| Compound | Space group | System | Functional | Result |
|---|---|---|---|---|
| NbPd9Al2 | P4/mmm | neutral palladium vacancy (V(Pd)) (site 2 of 4), 48-atom cell | GGA-PBEsol | density of states within about 0.4 eV of the Fermi energy 0.454 states/eV per atom |
| La6BiO12 | R-3 | - | HSE | density of states within about 0.4 eV of the Fermi energy 0.704 states/eV per atom |
| CaLaN4 | C2 | - | r2SCAN+SOC | density of states within about 0.4 eV of the Fermi energy 0.454 states/eV per atom |
| Ba5Ca | Amm2 | neutral barium-on-calcium antisite (Ba(Ca)), 36-atom cell | optB88-vdW | density of states within about 0.4 eV of the Fermi energy 1.567 states/eV per atom |
| C7Si5 | Pm | - | GGA-PBEsol | density of states within about 0.4 eV of the Fermi energy 0.165 states/eV per atom |
| Ti6WAl5 | Cmmm | - | vdW-DF2 | density of states within about 0.4 eV of the Fermi energy 0.840 states/eV per atom |
| NbPt4S6Se4 | P3m1 | +2.4% uniaxial strain along [11-20], other dimensions held | r2SCAN+rVV10 | density of states within about 0.4 eV of the Fermi energy 0.208 states/eV per atom; energy relative to the unstrained structure 6.028 meV/atom; longitudinal stress in uniaxial tension (+) or compression (−) 4.029 GPa |
| Fe3CoNi8 | C2/m | - | GGA-PBEsol | density of states within about 0.4 eV of the Fermi energy 0.845 states/eV per atom; spin polarization ratio near the Fermi energy -55.37 %; largest single-site spin moment (m_max) 2.790 μ_B |
| Ta3W3Mo | Cm | neutral tantalum vacancy (V(Ta)) (site 3 of 3), 28-atom cell | BEEF-vdW | density of states within about 0.4 eV of the Fermi energy 0.727 states/eV per atom |
| Sc6CoNi3Zn2 | I4mm | - | DFT-LDA | density of states within about 0.4 eV of the Fermi energy 0.715 states/eV per atom |
| La2Ni2GeSi | P4mm | neutral Ni vacancy, 24-atom cell | rev-vdW-DF2 | density of states within about 0.4 eV of the Fermi energy 0.902 states/eV per atom |
| La3Cu4AlIn3 | R3m | - | GGA-PBEsol | density of states within about 0.4 eV of the Fermi energy 0.514 states/eV per atom; mixing enthalpy with respect to I-43m La3Cu4Al4 and I-43m La3Cu4In4 2.524 meV/atom |
| NbO | Pm-3m | phosphorus atom occupying an oxygen lattice site (P(O)), 16.7% P | HSE | density of states within about 0.4 eV of the Fermi energy 0.247 states/eV per atom |
| Mg8LaSb6 | R-3 | arsenic atom occupying an antimony lattice site (As(Sb)), 1 in 12 | r²SCAN | density of states within about 0.4 eV of the Fermi energy 0.225 states/eV per atom |